Computed values

According to r²SCAN+rVV10, SrCa$_{2}$N$_{2}$ (P$\bar{3}$m1, no. 164) has a conventional cell volume of 91.93 Å³ and a number of atoms in the cell of 5. According to r2SCAN meta-GGA, Pd$_{7}$Ag (Fm$\bar{3}$m, no. 225) has a conventional cell volume of 487.0 Å³ and a number of atoms in the cell of 32. At the DFT (PBEsol) level, Ga$_{3}$AlSb$_{2}$PN (Pm, no. 6) shows a conventional cell volume of 164.8 Å³ and a number of atoms in the cell of 8. According to r2SCAN meta-GGA, Sc$_{2}$InGaN$_{4}$ (Ima2, no. 46) has a conventional cell volume of 447.9 Å³ and a number of atoms in the cell of 32.